First-principles data

We ran DFT (r2SCAN) on Al2Zn4Zr3 (C2/m) and found that its ΔHf is -0.46 eV per atom.